| Crystal | Space group | Case | Method | Result |
|---|---|---|---|---|
| CoSnF6 | R-3 | - | r2SCAN+U | magnetic moment 0.00 μ_B/atom |
| Li5Zr2N4 | P-3m1 | - | r²SCAN | calculated bandgap energy 0.00 eV |
| In2AsSb | P-4m2 | on the lattice of In2PSb | vdW-DF-cx | lowest zone-center optical phonon frequency (negative if imaginary) 28.34 cm^-1 |
| Cd3HgS4 | P-43m | - | PBEsol | volume per atom 25.0 Å3/atom |
| Bi2SnTe4 | R-3m | - | r²SCAN | ε∞ 29.45 |
| Ta3Au | Fm-3m | - | PW91 | density of states N(E) averaged over approximately EF ± 0.4 eV 0.883 states/eV per atom; enthalpy of mixing ΔH_mix with respect to pure Im-3m tantalum and Im-3m gold 102.2 meV per atom |
| Nb2C | P-3m1 | - | SevenNet-0 (machine-learned potential) | volume per atom 14.3 Å3/atom |
| Ca2CoTcO5 | Pnma | - | r²SCAN | mass per unit volume 4.64 g/cc; decomposition energy (negative if stable) 52 meV per atom; energy of cohesion 5.54 eV per atom |